{"compound": "InGaSe₂ (indium gallium selenide)", "space_group": "R3m, rhombohedral", "system": "2D slab, 2-layer", "method": "DFT-LDA", "cleavage energy [J/m2]": 0.17}
{"compound": "GeCrTe₃", "space_group": "R3̄, rhombohedral", "system": "2D slab, 1L nanosheet", "method": "PET-OMat-S+D3(BJ) (machine-learned potential)", "cleavage energy [J/m2]": 0.43}
{"compound": "ScAlSe₃ (scandium aluminum selenide)", "space_group": "P3m1, trigonal", "system": "2D slab, 1L nanosheet", "method": "DFT-LDA", "cleavage energy [J/m2]": 0.27}
{"compound": "In₃AlGa₂S₃Se₃", "space_group": "Cm, monoclinic", "system": "2D slab, 3-layer", "method": "PET-MAD-S 1.6+D3(BJ) (machine-learned potential)", "cleavage energy [J/m2]": 0.31}